{"compound": "NaGaSeS", "space_group": "Cc", "method": "r2SCAN+rVV10", "hull distance [meV per atom]": 5, "energy of cohesion [eV atom⁻¹]": 3.55, "ρ_calc [g/cc]": 3.58}
{"compound": "BaMoO3(100) on magnesium oxide (100)", "method": "r2SCAN+rVV10", "remark": "this method failed a lab check: work of separation", "ideal work of separation [J/m2]": 2.40}
{"compound": "Al10Ir2Y", "space_group": "Cmcm", "method": "DFT (r2SCAN)", "G [GPa]": 81.5, "tensile modulus [GPa]": 202, "Poisson's ratio ν": 0.24, "ρ_calc [g/cc]": 5.92, "incompressibility K [GPa]": 130, "elastic anisotropy (universal index)": 0.03}
{"compound": "titanium aluminum carbide 312 (0001) contact on lithium antimonide (111)", "method": "r2SCAN+rVV10 with HSE06 band edges", "remark": "this method failed a lab check: a barrier's change between two metals on one substrate", "Schottky barrier to the conduction band [eV]": -0.0791, "Schottky barrier to the valence band [eV]": 1.11}
{"compound": "Sc6Mg2CO", "space_group": "Fm-3m", "method": "optB88-vdW", "electronic density of states near the Fermi level (within about 0.4 eV) [states/eV per atom]": 0.941}
{"compound": "Nd3NiGaS7", "space_group": "P63", "system": "(10-10) surface, ending in half a plane of Ni over 2 S", "method": "DFT (r2SCAN)", "remark": "4f levels left out", "offset of the empty surface band minimum below the bulk CBM [eV]": 0.53, "half the trace of the surface stress tensor (tensile positive) [N/m]": -0.3}
{"compound": "Cu6Ti2Sc", "space_group": "R-3m", "method": "DFT (r2SCAN)", "E_form [eV atom⁻¹]": -0.10}
{"compound": "NbGaMg4O8", "space_group": "F-43m", "method": "DFT (PBEsol)", "lowest optical phonon frequency at Γ (imaginary shown as negative) [cm^-1]": 154.5, "orientationally averaged electronic relative permittivity εr,∞": 3.620, "lattice thermal conductivity at room temperature, averaged over x, y and z [W/mK]": 13.99, "direction-averaged lattice contribution to the thermal conductivity at room temperature with every element isotopically pure [W/mK]": 14.12, "long-wavelength refractive index n∞ averaged over polarisation directions": 1.903, "extraordinary minus ordinary refractive index": 0.000}
{"compound": "TiZr2", "space_group": "Cmcm", "method": "DFT (r2SCAN)", "principal component of the electric field gradient at the titanium site [×10²¹ V/m²]": 1.48, "asymmetry parameter of the electric field gradient at Ti": 0.14, "magnitude of CQ(Ti) [MHz]": 8.86, "highest Ti NQR frequency [MHz]": 1.89}
{"compound": "C12H22CdN4O14", "space_group": "P-1", "method": "r2SCAN+rVV10", "hull distance [meV per atom]": 100, "energy of cohesion [eV atom⁻¹]": 4.60, "ρ_calc [g/cc]": 1.98}
{"compound": "CrPt4", "space_group": "I4/m", "method": "SevenNet-l3i5 (machine-learned potential)", "remark": "not the ground state", "lowest optical phonon frequency at Γ (imaginary shown as negative) [cm^-1]": 67.58}
{"compound": "Sn4In2NiY2", "space_group": "Cmmm", "method": "DFT (r2SCAN)", "In 5p electron count per atom (filled states)": 2.0, "barycentre of the filled part of the In 5p band referenced to the Fermi energy [eV]": -3.29, "Sn 5s electron count per atom (filled states)": 1.4, "barycentre of the filled part of the Sn 5s band referenced to the Fermi energy [eV]": -7.26, "Sn 5p electron count per atom (filled states)": 2.7, "barycentre of the filled part of the Sn 5p band referenced to the Fermi energy [eV]": -2.67}